Computed values

Formula, Symmetry, Method, Result
cubic ordered ZnSe0.75S0.25, P-43m, DFT-r2SCAN, electron–LO-phonon coupling constant αe 0.418; binding energy of the electron polaron 14 meV; polaron-renormalized electron effective mass 0.15 m_0; hole Fröhlich parameter αh 0.902; hole polaron stabilization energy 31 meV; h⁺ polaron eff. mass 0.86 m_0
AgMg2GaS4, I-42m, DFT-r2SCAN, electron–LO-phonon coupling constant αe 0.628; binding energy of the electron polaron 29 meV; polaron-renormalized electron effective mass 0.27 m_0; hole Fröhlich parameter αh 1.99; hole polaron stabilization energy 94 meV; h⁺ polaron eff. mass 3.4 m_0
orthorhombic Ba2MgAs2, Ibam, r2SCAN+rVV10 and r2SCAN, electron–LO-phonon coupling constant αe 1.18; binding energy of the electron polaron 25 meV; polaron-renormalized electron effective mass 0.46 m_0; hole Fröhlich parameter αh 1.21; hole polaron stabilization energy 25 meV; h⁺ polaron eff. mass 0.50 m_0
chalcopyrite AgAlS2, -, DFT-r2SCAN, electron–LO-phonon coupling constant αe 0.526; binding energy of the electron polaron 23 meV; polaron-renormalized electron effective mass 0.27 m_0; mean LO phonon frequency ωLO 44 meV
tetragonal ordered Sn0.5Ge0.5Se2, P-42c, r2SCAN+rVV10 and r2SCAN, electron–LO-phonon coupling constant αe 0.519; binding energy of the electron polaron 10 meV; polaron-renormalized electron effective mass 0.19 m_0; hole Fröhlich parameter αh 0.840; hole polaron stabilization energy 16 meV; h⁺ polaron eff. mass 0.48 m_0
HfAuIn, F-43m, DFT-r2SCAN, electron–LO-phonon coupling constant αe 0.126; binding energy of the electron polaron 2.5 meV; polaron-renormalized electron effective mass 0.38 m_0; hole Fröhlich parameter αh 0.226; hole polaron stabilization energy 4.5 meV; mean LO phonon frequency ωLO 20 meV
C16H10CdCl2N10S2, P-1, r2SCAN+rVV10 and r2SCAN, electron–LO-phonon coupling constant αe 5.74; mean LO phonon frequency ωLO 23 meV
Rb2Li2SiO4, P-1, DFT-r2SCAN, electron–LO-phonon coupling constant αe 3.50; binding energy of the electron polaron 150 meV; polaron-renormalized electron effective mass 1.0 m_0; hole Fröhlich parameter αh 12.3; mean LO phonon frequency ωLO 41 meV
orthorhombic LaRhS3, Pnma, DFT-r2SCAN, electron–LO-phonon coupling constant αe 0.920; binding energy of the electron polaron 21 meV; polaron-renormalized electron effective mass 1.0 m_0; hole Fröhlich parameter αh 0.954; hole polaron stabilization energy 22 meV; h⁺ polaron eff. mass 1.2 m_0
NASICON-type MgTi4(PO4)6, -, DFT-r2SCAN, electron–LO-phonon coupling constant αe 10.0; hole Fröhlich parameter αh 3.93; hole polaron stabilization energy 384 meV; h⁺ polaron eff. mass 6.9 m_0; mean LO phonon frequency ωLO 93 meV
trigonal Sr3Te2S, P-3m1, r2SCAN+rVV10 and r2SCAN, electron–LO-phonon coupling constant αe 1.52; binding energy of the electron polaron 39 meV; polaron-renormalized electron effective mass 0.51 m_0; hole Fröhlich parameter αh 1.80; hole polaron stabilization energy 47 meV; h⁺ polaron eff. mass 0.88 m_0
triclinic Rh(SO4)F, P-1, DFT-r2SCAN, electron–LO-phonon coupling constant αe 2.03; binding energy of the electron polaron 177 meV; polaron-renormalized electron effective mass 5.2 m_0; mean LO phonon frequency ωLO 85 meV
monoclinic YBiO3, C2/c, DFT-r2SCAN, electron–LO-phonon coupling constant αe 2.74; binding energy of the electron polaron 130 meV; polaron-renormalized electron effective mass 1.2 m_0; mean LO phonon frequency ωLO 45 meV
orthorhombic YNbPt2Sn2, Pmn21, DFT-r2SCAN, electron–LO-phonon coupling constant αe 0.237; binding energy of the electron polaron 5.1 meV; polaron-renormalized electron effective mass 0.79 m_0; hole Fröhlich parameter αh 0.287; hole polaron stabilization energy 6.1 meV; h⁺ polaron eff. mass 0.95 m_0
orthorhombic AuInS2, Ibam, r2SCAN+rVV10 and r2SCAN, electron–LO-phonon coupling constant αe 0.512; binding energy of the electron polaron 15 meV; polaron-renormalized electron effective mass 0.40 m_0; hole Fröhlich parameter αh 0.634; hole polaron stabilization energy 18 meV; h⁺ polaron eff. mass 0.56 m_0
tetragonal La2MgO2Se2, P-4m2, DFT-r2SCAN, electron–LO-phonon coupling constant αe 2.49; binding energy of the electron polaron 98 meV; hole Fröhlich parameter αh 3.16; hole polaron stabilization energy 125 meV; mean LO phonon frequency ωLO 38 meV
LaNbO4, P2/c, DFT-r2SCAN, electron–LO-phonon coupling constant αe 3.30; binding energy of the electron polaron 238 meV; polaron-renormalized electron effective mass 4.1 m_0; hole Fröhlich parameter αh 3.47; hole polaron stabilization energy 250 meV; h⁺ polaron eff. mass 4.7 m_0
cubic Mg6TiO8, Fm-3m, DFT-r2SCAN, electron–LO-phonon coupling constant αe 5.81; hole Fröhlich parameter αh 6.44; mean LO phonon frequency ωLO 85 meV
cubic Cs2NaTbCl6, Fm-3m, r2SCAN+rVV10 and r2SCAN, electron–LO-phonon coupling constant αe 7.59; hole Fröhlich parameter αh 10.1; mean LO phonon frequency ωLO 20 meV
monoclinic K2MoO4, C2/m, DFT-r2SCAN, electron–LO-phonon coupling constant αe 9.65; hole Fröhlich parameter αh 10.1; mean LO phonon frequency ωLO 31 meV
BaBeSiO4, Cm, DFT-r2SCAN, electron–LO-phonon coupling constant αe 3.03; binding energy of the electron polaron 168 meV; polaron-renormalized electron effective mass 0.97 m_0; hole Fröhlich parameter αh 6.43; mean LO phonon frequency ωLO 53 meV
orthorhombic HoSI, Pmmn, r2SCAN+rVV10 and r2SCAN, electron–LO-phonon coupling constant αe 2.07; binding energy of the electron polaron 57 meV; polaron-renormalized electron effective mass 1.1 m_0; mean LO phonon frequency ωLO 27 meV
orthorhombic Te2SO4F6, P212121, DFT-r2SCAN, electron–LO-phonon coupling constant αe 9.87; mean LO phonon frequency ωLO 46 meV
orthorhombic CsTbSiS4, P212121, r2SCAN+rVV10 and r2SCAN, electron–LO-phonon coupling constant αe 4.38; binding energy of the electron polaron 115 meV; mean LO phonon frequency ωLO 25 meV
tetragonal Na3OsH7, P42/mnm, DFT-r2SCAN, electron–LO-phonon coupling constant αe 4.60; binding energy of the electron polaron 175 meV; mean LO phonon frequency ωLO 37 meV
rhombohedral Sr6CaZr(BO3)6, R-3, DFT-r2SCAN, electron–LO-phonon coupling constant αe 8.68; mean LO phonon frequency ωLO 54 meV
fluorite-type UN2, -, DFT-r2SCAN, electron–LO-phonon coupling constant αe 0.592; binding energy of the electron polaron 43 meV; polaron-renormalized electron effective mass 1.0 m_0; hole Fröhlich parameter αh 0.509; hole polaron stabilization energy 37 meV; h⁺ polaron eff. mass 1.1 m_0
tetragonal AgBiW2O8, I-4, DFT-r2SCAN, electron–LO-phonon coupling constant αe 4.62; binding energy of the electron polaron 187 meV; mean LO phonon frequency ωLO 38 meV
cubic K3Sb, Fm-3m, r2SCAN+rVV10 and r2SCAN, electron–LO-phonon coupling constant αe 1.31; binding energy of the electron polaron 18 meV; polaron-renormalized electron effective mass 0.21 m_0; hole Fröhlich parameter αh 6.64; mean LO phonon frequency ωLO 14 meV
hexagonal BaCa2In6O12, P-6, DFT-r2SCAN, electron–LO-phonon coupling constant αe 1.44; binding energy of the electron polaron 85 meV; polaron-renormalized electron effective mass 0.36 m_0; mean LO phonon frequency ωLO 58 meV
Sr2SnBiP, P21/m, r2SCAN+rVV10 and r2SCAN, electron–LO-phonon coupling constant αe 0.346; binding energy of the electron polaron 7.2 meV; polaron-renormalized electron effective mass 0.16 m_0; mean LO phonon frequency ωLO 20 meV
Sc6WO12, R-3, DFT-r2SCAN, electron–LO-phonon coupling constant αe 6.41; hole Fröhlich parameter αh 3.15; hole polaron stabilization energy 258 meV; mean LO phonon frequency ωLO 79 meV